the C$_{5}$Hf$_{4}$Nb(100) surface (space group #87) (3.6 Å thick film) was studied in r²SCAN, where its work function φ equals 3.8 eV.

CoAuSnSe3 (space group Cmcm) was studied in r²SCAN, where its magnitude of the Co spin magnetic moment with spin-orbit coupling equals 0.82 Bohr magnetons.

AgAl$_{3}$AsPS$_{2}$ (space group #26) (carriers: holes) was studied in HSE, where its minimum effective mass of holes over all directions at the HSE06 level equals 0.24 m₀, its maximum effective mass of holes over all directions with the HSE06 hybrid functional equals 5.96 m₀, its assured DOS mass m$_{d}$* for holes from HSE06 equals 1.08 m₀, its valence band complexity factor N$_{v}$*K* from HSE06 equals 2.3, its assured p-type complexity factor at the HSE06 level equals 2.3 and its minimum same-k energy spacing between the topmost valence band and the next near the valence band maximum in HSE06 equals 0.05 eV.

Within r²SCAN, BiC$_{2}$FrO$_{6}$ (space group #15) is found to have a mean Fr Bader volume of 38.6 Å^3, a mean Bi Bader volume of 19.0 Å^3, a mean C Bader volume of 3.3 Å^3 and a mean O Bader volume of 16.2 Å^3.

Sc$_{2}$Se$_{2}$SnTe$_{2}$ (space group #1) was studied in GGA-PBEsol, where its formation energy equals -1.0 eV/atom.

Within rev-vdW-DF2, Mo2Sn2Se7S (space group Pm) is found to have a formation energy of -0.3 eV/atom.

Within r²SCAN, KIrCl2F4 (space group P42/mcm) is found to have an energy above the ground-state hull of 28 meV/atom, a cohesion energy of 3.49 eV/atom, a calculated density of 3.80 g cm⁻³ and a formation enthalpy with spin-orbit coupling of -1.742 eV/atom.

Within HSE, amorphous Ge13Si10Se77 (remark: a learned potential made the glass) is found to have a calculated band gap (tail states excluded) of 2.460 eV.

Within r²SCAN, the BeSe$_{4}$Zn$_{3}$(102) surface (space group #121) (terminated by Se over Zn$_{3}$BeSe$_{2}$, from the bulk band edges) is found to have a CBM depth below vacuum of 3.5 eV.

cubic MoC (space group Fm-3m) was studied in MACE-MPA-0 (machine-learned potential), where its bulk modulus equals 342 GPa.

Within r²SCAN, hexagonal Laves phase Be$_{2}$W is found to have a perceptual lightness L* of 80, a redness (a*) of 0.00, a CIE 1976 b* coordinate of 3 and a chroma (C*$_{ab}$) of 3.

the CaSe$_{6}$Sr$_{5}$(10-1) surface (space group #12) (terminated by CaSe6Sr5 over CaSe6Sr5, from the bulk band edges) was studied in r²SCAN+rVV10, where its surface ionization potential (IP) equals 4.8 eV.

MnN (space group Pmmn) was studied in r²SCAN (remark: metallic, and in good metals electrons carry most of the heat), where its B/G equals 3.07, its longitudinal sound velocity equals 5.31 km/s, its sound velocity v$_{T}$ (shear mode) equals 2.53 km/s, its v$_{m}$ equals 2.85 km/s, its Debye temperature θ$_{D}$ equals 374 K and its minimum lattice thermal conductivity equals 1.1 W/m-K.

Co$_{5}$Fe (space group #65) was studied in r²SCAN+rVV10, where its shear modulus μ equals 82 GPa and its elastic modulus equals 218 GPa.

Within r²SCAN+rVV10, SnTe (space group R3m) (at 300 K) (remark: These force constants put the top of the spectrum at 143 cm⁻¹, where frozen waves give 133, so the fit is doubtful) is found to have a third- to second-order force ratio F$_{3}$/F$_{2}$ in percent at classical thermal displacements of 27, a percentage of the inverse lifetime of heat-carrying phonons due to four-phonon collisions of 26 and a percentage of lattice thermal conductivity from wave-like tunnelling of 3.

Within r²SCAN+rVV10, Mg$_{2}$Sc$_{2}$Te$_{5}$ (space group #8) is found to have a formation energy of -1.2 eV/atom.

HfMg$_{2}$Zn$_{9}$ (space group #166) was studied in r²SCAN, where its Hf NQCC (absolute value) equals 700 MHz and its highest-frequency Hf NQR line equals 150 MHz.

LaMg$_{4}$Sc$_{5}$ (space group #123) was studied in r²SCAN, where its mean La Bader volume equals 34.2 Å^3, its mean Sc Bader volume equals 20.2 Å^3 and its mean Mg Bader volume equals 28.3 Å^3.

Within r²SCAN+U, CaMn$_{2}$O$_{8}$Sr$_{3}$ (space group #99) is found to have an effective mass of conduction electrons within the a–b plane of 0.29 m₀.

In$_{3}$PdPtTi$_{3}$ (space group #174) was studied in r²SCAN, where its Pd NQCC (absolute value) equals 13.4 MHz, its highest-frequency Pd NQR line equals 4.00 MHz, its main component V$_{zz}$ of the EFG tensor at In equals -10.0 ×10²¹ V/m², its asymmetry parameter η of the In EFG tensor equals 0.03, its In NQCC (absolute value) equals 187 MHz and its highest-frequency In NQR line equals 31.2 MHz.

The carbon-scandium pair (CGa–ScGa) in gallium mononitride was studied in HSE (remark: shallow levels aren't counted), where its maximum stable charge equals 2 e and its minimum stable charge equals 0 e.

Within r²SCAN, AlAu$_{2}$Ca$_{2}$In$_{3}$ (space group #8) is found to have a volume of 23 Å³ per atom.

a-(SiO$_{2}$)$_{0.864}$(B$_{2}$O$_{3}$)$_{0.136}$ was studied in r²SCAN+rVV10 (remark: a learned potential made the glass), where its constant-volume specific heat (harmonic approximation, 500 K) equals 1.01 J/g·K and its constant-volume specific heat (harmonic approximation, 600 K) equals 1.09 J/g·K.

Fe2Co7Al2B8 (space group Imm2) was studied in r²SCAN, harmonic, where its max. phonon freq. (r2SCAN) equals 825 cm-1, its lowest phonon frequency at cell-doubling wave vectors from r2SCAN (negative values denote imaginary modes) equals 37 cm-1, its edge wavenumber ratio ν$_{high}$/ν$_{low}$ for the first gap in the r2SCAN lattice vibration spectrum (1 in the absence of a gap) equals 1.08 and its harmonic ρc_v(298 K) from r2SCAN equals 3.6 MJ/(m³·K).